Q: What does r²SCAN give for V2ZrP (Cmcm, no. 63)?
A: The colour CIELAB (L*) is 78, the colour CIELAB (a*) is -1, the colour CIELAB (b*) is 2 and the colour CIELAB (C*) is 2.

Q: What does r²SCAN give for Ba3CuIn2 (C2/c)?
A: The mean Bader charge (Ba) is 1.09 e, the mean Bader charge (Cu) is -0.93 e and the mean Bader charge (In) is -1.17 e.

Q: What does r2SCAN+rVV10 give for CdCuSeI (Pna21, no. 33)?
A: The net magnetic moment is 0.00 μB/atom.

Task: estimate the r2SCAN+SOC result for n-type carriers in PdCaTe (P63/mmc, no. 194) (remark: The undoped crystal's own electrons and holes change the coefficient by 10 μV/K or more up to 10¹⁸ per cm³ at 300 K, up to 10¹⁹ at 600 K and up to 10²⁰ at 900 K, and the second set's often at heavier doping and lower temperature too. Those values, of which some even have their sign reversed, hang on the gap, and on giving electrons and holes the same relaxation time. r2SCAN usually makes a gap too narrow. HSE06 gives these bands a gap of 0.14 eV).
Answer: Seebeck coefficient at 900 K (doping 1e+18 per cm³) 48 μV/K, Seebeck coefficient at 900 K (doping 1e+19 per cm³) 17 μV/K, Seebeck coefficient at 900 K (doping 1e+20 per cm³) -206 μV/K and Seebeck coefficient at 900 K (doping 1e+21 per cm³) -208 μV/K

Task: estimate the DFT-LDA result for carbon ditelluride (CTe2) (Ibam, no. 72) (C2/c symmetry prior to optimization) (remark: doubtful: it includes the strain energy of another functional's geometry).
Answer: energy relative to the Ibam structure 5.180 meV/atom

Task: estimate the GGA-PBEsol result for BiYLa2O4Te2 (Amm2, no. 38) (under uniaxial strain of -2% in the [010] direction).
Answer: computed smallest direct gap 1.287 eV

Q: What does r2SCAN+rVV10 give for hexagonal MgTe (10-10) on a cubic BP (110) substrate?
A: The work of separation is 0.60 J/m², the shortest distance across is 2.35 Å and the interface dipole is -0.04 eV.

Task: estimate the r²SCAN result for MoPr2O6 (I41/acd, no. 142).
Answer: mean electron effective mass 4.10 m_e